Q: What does r2SCAN give for Mg₂Pt₅Sn (space group Pbam, #55)?
A: The ΔE_f is -0.75 eV per atom.

Task: estimate the r2SCAN result for a neutral vacancy on the Rh sublattice in SrMg₂Rh₂ (space group I4/mmm, #139) (25-atom cell, from the pure elements).
Answer: formation enthalpy 0.71 eV

Task: estimate the r2SCAN result for the (112̄0) facet of BaSr₂Au₂ (space group R3̄, #148) (remark: perhaps lowered by a distortion).
Answer: E_surf 0.45 J/m2

Q: What does r2SCAN give for Na substituting for Ca (site 2 of 3) in Ca₂MgAg₃ (space group P3̄m1, #164) (1 in 12)?
A: The density of electronic states g(E) within roughly 0.4 eV on either side of the Fermi level is 0.478 states/eV per atom.

Task: estimate the mBEEF result for Nb₄W₂Mo₃ (space group P3̄m1, #164) (+1% biaxial strain in the (0001) plane).
Answer: density of electronic states g(E) within roughly 0.2 eV on either side of the Fermi level 0.569 states/eV per atom

Task: estimate the MACE-MPA-0 (machine-learned potential) result for Rh2O3(II)-type gallium(III) oxide (+2% uniaxial strain along [001]).
Answer: lowest q = 0 optical phonon frequency ν_opt (minus sign if imaginary) 124.0 cm^-1

Q: What does r2SCAN+U give for CsPu₂O₆ (space group P1̄, #2)?
A: The cell volume per atom is 19.4 Å3/atom.

Q: What does RS-DDH give for N substituting for O (site 3 of 3) in BaI2O6 (space group C2/c) (1 in 24)?
A: The calculated largest energy gap near the Fermi level is 3.877 eV, the calculated HOMO-LUMO gap is 3.877 eV, the total spin moment per cell is 1 μB and the maximum atom-resolved spin moment is 0.696 μB.

Q: What does r2SCAN give for Pa₆C₅H (space group C2/m, #12)?
A: The H 1s-band center vs. E_F (occupied states) is -5.72 eV.

Task: estimate the r2SCAN+SOC result for Zn₂SnSiN₄ (space group Pmn2₁, #31).
Answer: 900 K intrinsic carrier concentration 3.1e+15 per cm³

Task: estimate the r2SCAN+rVV10 result for α-Zr₂N₂S.
Answer: ρ 5.56 g/cm3, energy above the lowest-energy combination of other phases 11 meV/atom and cohesive energy E_c 6.95 eV per atom

Task: estimate the r2SCAN result for LaMoON₂ (space group P2₁/c, #14).
Answer: PDOS(E_F) of lanthanum 5d orbitals per eV per atom of La 0.042, PDOS(E_F) of lanthanum 4f orbitals per eV per atom of La 0.025, PDOS(E_F) of molybdenum 4d orbitals per eV per atom of Mo 0.42, PDOS(E_F) of oxygen 2p orbitals per eV per atom of O 0.025 and PDOS(E_F) of nitrogen 2p orbitals per eV per atom of N 0.082

Q: What does r2SCAN+rVV10 give for Re₂Se₃Te (space group P6̄m2, #187)?
A: The lowest q = 0 optical phonon frequency ν_opt (minus sign if imaginary) is 15.23 cm^-1.

Task: estimate the r2SCAN+U shifted to the HSE06 gap result for Co8O2(TeO6)(AsO4)2 (space group P21/c).
Answer: calculated absorption edge offset above E_g 0.77 eV, E_onset (direct absorption, α = 10/μm) 4.40 eV, direct absorption coefficient at 589 nm 0.00 per μm and photovoltaic efficiency limit of a 0.5 μm film from direct optical transitions 3.4 %

Q: What does PBEsol+SOC give for manganese orthostannate (Mn₂SnO₄) (space group Cmmm, #65)?
A: The CBM effective mass is 0.35 mₑ.

Task: estimate the SCAN result for LaOsSi3 (space group I4mm) (-3% biaxial strain in the (001) plane).
Answer: density of electronic states g(E) within roughly 0.2 eV on either side of the Fermi level 0.356 states/eV per atom, strain energy 25.15 meV/atom and average in-plane normal stress (+ tensile, − compressive) -7.772 GPa